DFT results

When the F$_{\mathrm{S}}$ defect in AgCuAl$_{2}$S$_{4}$ [I$\bar{4}$2m, #121] (at the allowed chemical potentials that minimize its formation energy) is calculated with r2SCAN with HSE06 band edges, the formation energy with the Fermi level at midgap is 2.05 eV.